Computed values

rhombohedral Cl6KTc (space group R-3m) by SOGGA => DOS near E_F (about ±0.4 eV) 0.895 states/eV per atom
tetragonal FePt2 (space group I41/amd), no spin by HSE12s (remark: doubtful: the run may have ended in a false, metastable or unconverged electronic or spin state) => DOS near E_F (about ±0.4 eV) 0.399 states/eV per atom, total energy with respect to the ferromagnetically initialised solution 3896 meV per Fe atom
Mg3La4 (space group Cmmm), Sn substituting for Mg, 1 in 12 by r²SCAN => DOS near E_F (about ±0.4 eV) 1.267 states/eV per atom
monoclinic Ge2Si3Sn3 (space group Cm) by r2SCAN+SOC => DOS near E_F (about ±0.4 eV) 0.049 states/eV per atom
trigonal C3Ge3PbZr5 (space group P3m1) by GGA-PBEsol => DOS near E_F (about ±0.4 eV) 0.539 states/eV per atom
MgTiFe4 (space group F-43m), Ag substituting for Mg, 1 in 4 by r2SCAN+rVV10 (remark: doubtful) => DOS near E_F (about ±0.4 eV) 0.699 states/eV per atom, spin polarization near the Fermi level -50.20 %, total spin magnetic moment of the cell 31.71 μ_B, largest local magnetic moment (spin contribution) 2.604 μ_B
orthorhombic Ag5In3 (space group Amm2) by vdW-DF-cx => DOS near E_F (about ±0.4 eV) 0.267 states/eV per atom
orthorhombic BrS6Sc6Te5 (space group Imm2), middle pair by LDA => DOS near E_F (about ±0.4 eV) 0.367 states/eV per atom
tetragonal dimanganese boride (space group I4/mcm), substitutional O impurity at the B site (O_{B}), 25% O by r²SCAN => DOS near E_F (about ±0.4 eV) 0.943 states/eV per atom
tetragonal Hf6InPbZn4 (space group I4/mmm) by GGA-PBEsol => DOS near E_F (about ±0.4 eV) 0.730 states/eV per atom
orthorhombic indium antimonide (space group Cmcm), at 4 GPa by GGA-PBEsol => DOS near E_F (about ±0.4 eV) 0.378 states/eV per atom
tetragonal AlIr2Zn (space group P4/mmm) by WC (remark: doubtful) => DOS near E_F (about ±0.4 eV) 0.319 states/eV per atom
monoclinic Te4TiZr (space group P2/m) by optB86b-vdW => DOS near E_F (about ±0.4 eV) 0.476 states/eV per atom
tetragonal AuIn2Ni2 (space group P4/mbm), substitutional Pb impurity at the In site (Pb_{In}), 1 in 12 by GGA-PBEsol => DOS near E_F (about ±0.4 eV) 0.486 states/eV per atom
Ti3VC4 (space group Pm-3m) by HSE => DOS near E_F (about ±0.4 eV) 0.191 states/eV per atom
rhombohedral BCGa2Hf4 (space group R3m), 2 + 2 superlattice by r²SCAN => DOS near E_F (about ±0.4 eV) 0.497 states/eV per atom